Calculated properties

[DFT (r2SCAN)] Tb5Mg24 in I-43m, No. 217: dip position in the reflection spectrum = 510 nm, dip reflectance = 66 %
[DFT (r2SCAN)] Mg5AgGa6 in Immm, No. 71: dip position in the reflection spectrum = 660 nm, dip reflectance = 68 %
[DFT (r2SCAN)] HfCoRhIn in F-43m: dip position in the reflection spectrum = 600 nm, dip reflectance = 44 %
[DFT (r2SCAN)] Heusler Co2TiSn: dip position in the reflection spectrum = 400 nm, dip reflectance = 51 %
[DFT (r2SCAN)] BaFeGa3 in Pm-3m, No. 221: dip position in the reflection spectrum = 550 nm, dip reflectance = 49 %
[r2SCAN+rVV10] MgSn4Te5 in R-3m: dip position in the reflection spectrum = 520 nm, dip reflectance = 61 %
[DFT (r2SCAN)] CuAuAl in Ama2, No. 40: dip position in the reflection spectrum = 520 nm, dip reflectance = 50 %
[DFT (r2SCAN)] Ba2CaPt4Ga3 in P-4m2, No. 115: dip position in the reflection spectrum = 420 nm, dip reflectance = 37 %